First-principles data

Within DFT (r2SCAN), MgIrO4 [P2_1/c] is found to have an absorption length at 30.4 nm (TDDFT) of 15.1 nm, an absorption length at 58.4 nm (TDDFT) of 6.7 nm, a reflectance at a wavelength of 30.4 nm from time-dependent density functional theory of 1.12 % and a reflectance at a wavelength of 58.4 nm from time-dependent density functional theory of 13.2 %.